Formula & Symmetry & Functional & Plasma frequency [eV] & RMS Fermi speed [×10⁶ m/s] & Total DOS at the Fermi level (both spins) [per eV per atom] & Electron–phonon mass-enhancement parameter λ & Transport e-ph coupling strength (λtr) & Median phonon energy weighted by α_tr²F(ω)/ω [meV] \\
\hline
BiIn3Te2 & I4/mmm & r2SCAN & 5.7 & 1.05 & 0.34 & 0.61 & 0.66 & 9.0 \\